{"formula": "Au2Al with In on 3 of 8 Al sites", "xc": "r2SCAN", "volume change on forming from the elements [%]": -4.21, "heat of formation [eV/atom]": -0.240, "energy above competing phases [eV/atom]": 0.030}
{"formula": "W2MnRh9", "sg": "P4/mmm", "xc": "r2SCAN", "energy above hull [meV/atom]": 2, "cohesive energy [eV/atom]": 5.96, "states at Fermi level [per eV per atom]": 0.55, "unenhanced Sommerfeld coefficient [mJ/(mol K²)]": 15.6, "density [g/cm³]": 13.31, "formation energy with spin-orbit coupling [eV/atom]": -0.272}
{"formula": "BaIr2P2", "sg": "C2/c", "xc": "r2SCAN", "energy above hull [meV/atom]": 0.0, "cohesive energy [eV/atom]": 5.62, "states at Fermi level [per eV per atom]": 0.26, "unenhanced Sommerfeld coefficient [mJ/(mol K²)]": 3.05, "density [g/cm³]": 9.70, "formation energy with spin-orbit coupling [eV/atom]": -0.997}
{"formula": "TeO2", "sg": "P212121", "xc": "r2SCAN", "lowest optical phonon at the zone centre (negative if imaginary) [cm⁻¹]": 54.87, "mean linear thermal expansion coefficient at 300 K [10⁻⁶/K]": 15.47, "mean Grüneisen parameter at 300 K": 0.645, "heat capacity at constant pressure at 300 K [J/(mol K)]": 58.95, "entropy at 298.15 K [J/(mol K)]": 70.20, "measured": "TeO2 (P41212): heat capacity 63.9 J/(mol K) (298 K), standard entropy 73.7 J/(mol K) (298 K); TeO2 (amorphous): linear thermal expansion coefficient 15.5 10⁻⁶/K (glass, below glass transition); TeO2 (paratellurite, P41212): Grüneisen parameter 0.9 (298 K)"}
{"formula": "YCrS3", "sg": "Pnma", "xc": "r2SCAN", "vibrational entropy (50 K) [J/(mol K)]": 9.5, "vibrational entropy (100 K) [J/(mol K)]": 37.0, "vibrational entropy (200 K) [J/(mol K)]": 93.5, "vibrational entropy (298 K) [J/(mol K)]": 136.5, "vibrational entropy (600 K) [J/(mol K)]": 218.5, "vibrational entropy (1000 K) [J/(mol K)]": 281.5}
{"formula": "CuNb2Sb3", "sg": "P-4m2", "xc": "PET-OMAD-S (machine-learned potential)", "lowest optical phonon at the zone centre (negative if imaginary) [cm⁻¹]": 88.60, "mean linear thermal expansion coefficient at 300 K [10⁻⁶/K]": 8.973, "mean Grüneisen parameter at 300 K": 1.655, "heat capacity at constant pressure at 300 K [J/(mol K)]": 144.18, "entropy at 298.15 K [J/(mol K)]": 204.66}
{"formula": "Ba5Ga3", "sg": "I4/mcm", "xc": "r2SCAN", "energy above hull [meV/atom]": 24, "cohesive energy [eV/atom]": 2.69, "states at Fermi level [per eV per atom]": 0.99, "unenhanced Sommerfeld coefficient [mJ/(mol K²)]": 18.64, "density [g/cm³]": 4.58}
{"formula": "Rb3LiU2S6", "sg": "C2/m", "xc": "r2SCAN+rVV10", "energy above hull [meV/atom]": 10, "cohesive energy [eV/atom]": 4.59, "states at Fermi level [per eV per atom]": 0.18, "unenhanced Sommerfeld coefficient [mJ/(mol K²)]": 4.9, "density [g/cm³]": 4.77, "formation energy with spin-orbit coupling [eV/atom]": -1.709}